GaN covered by Al₀.₆Si₀.₄O₁.₀₃N₀.₄₄ / r2SCAN with hybrid band edges (remark: a learned potential made the glass) / valence band offset Ev(GaN) − Ev(Al₀.₆Si₀.₄O₁.₀₃N₀.₄₄) 0.623 eV